Calculated properties

At the r2SCAN level, Tl6Ge2O7 [P-3] shows a gap slope with pressure of -256 meV/GPa, a calculated gap slope with log volume of 4.39 eV, a calculated least direct gap slope with log volume of 5.21 eV and a hydrostatic bulk modulus of 17.2 GPa.
According to r2SCAN, TaMn₃Rh₄ [P4/mmm, no. 123] has a resistivity times mean free path along worst axis of 52.1 ×10⁻¹⁶ Ω m² and a spin polarisation of current of 44 %.
According to r2SCAN, SrPdAu [Imma] has a states at Fermi level with spin-orbit coupling of 0.21 per eV per atom.
According to PBEsol, BaCd4La [F-43m] (remark: without LO-TO splitting) has a highest zone-center phonon of 145 cm-1.
According to r2SCAN, Ca6S5Se [C2/m] (at 6 GPa) (remark: without LO-TO splitting) has a highest zone-center phonon of 302 cm-1.
At the r²SCAN+rVV10 level, C₄HN₅ [P2₁/c, no. 14] shows a mean Bader basin volume (C) of 9.0 Å³, a mean Bader basin volume (H) of 2.2 Å³ and a mean Bader basin volume (N) of 16.3 Å³.
At the r²SCAN+rVV10 level, Sr₅CaTe₆ [C2/m, no. 12] (calculated at 600 K) shows a lattice thermal conductivity within one 100 nm grain (a) of 2.6 W/(m K), a lattice thermal conductivity within one 100 nm grain (b) of 2.4 W/(m K) and a lattice thermal conductivity within one 100 nm grain (c) of 2.6 W/(m K).
At the PET-OMat-S (machine-learned potential) level, TiMo₂Ga [P4/mmm, no. 123] (remark: doubtful: the cell is unstable against strain in DFT) shows an elastic constant C11 of 211.2 GPa, an elastic constant C12 of 229.8 GPa, an elastic constant C13 of 121.9 GPa, an elastic constant C33 of 263.8 GPa and an elastic constant C44 of 76.83 GPa.